DFT results

Within SOGGA, monoclinic K₂Li₂HfSe₄ (space group C2/m, No. 12) is found to have a lowest ω_opt(Γ) (< 0 if imaginary) of 59.29 cm⁻¹.